r²SCAN gives PdCuAuZn in F-43m, #216 an ε2 at 3 eV excluding the intraband (Drude) term of 7.0 and an ε2 at 5 eV excluding the intraband (Drude) term of 5.8.